Computed values

| compound | symmetry | method | result |
|---|---|---|---|
| rhombohedral W2NiAl3 | R-3m | HSE06 | volume of the unit cell (hexagonal axes) 244.1 Å³; number of formula units Z 3; volume per atom 13.56 Å³ |
| triclinic Mn2Pt5O12 | P-1 | r²SCAN+U+rVV10 | unit cell volume (Z = 1) 234.3 Å³; volume per atom 12.33 Å³ |
| tiemannite (HgSe) | - | PET-MAD-S 1.6 (machine-learned potential) | volume of the unit cell (Z = 4) 238.5 Å³ |
| tetragonal Cu8SnGe | P422 | HSE06 | conventional cell volume 145.2 Å³; number of atoms in the cell 10 |